At the r2SCAN level, ScGaAlN$_3$ (I4mm) (-1.6% uniaxial strain along [001]) (remark: doubtful: two programs disagree under PBEsol) shows a distance from Ga to its farthest first-shell neighbor of 2.174 Å.